First-principles data

montroydite (HgO) [Pnma] / r2SCAN+rVV10 / unit cell volume 133.9 Å³ / number of atoms in the cell 8 / volume per atom 16.74 Å³
V2H [C222] / PET-MAD-S 1.6 (machine-learned potential) / unit cell volume (Z = 2) 58.37 Å³ / volume per atom 9.729 Å³
CdBrCl [P2/m] / r2SCAN+rVV10 / unit cell volume (6 atoms) 160.8 Å³
Ba₂Bi₂SSr₂ [I4/mmm] / HSE06 / conventional cell volume 563.2 Å³ / number of formula units Z 2
Mo₆Nb₂V₃ [C2/m] / r2SCAN / unit cell volume (Z = 2) 337.9 Å³ / volume per atom 15.36 Å³
Br₃FH₂Sc₂ [P3m1] / BEEF-vdW / unit cell volume (8 atoms) 146.9 Å³ / volume per atom 18.36 Å³
H₄MgN₂ [Ibam] / r2SCAN+D3 / unit cell volume 279.4 Å³ / number of formula units Z 4
InGaSb2 [Cm] / PET-OMat-S+D3(BJ) (machine-learned potential) / unit cell volume 764.3 Å³ / number of atoms in the cell 24 / volume per atom 31.85 Å³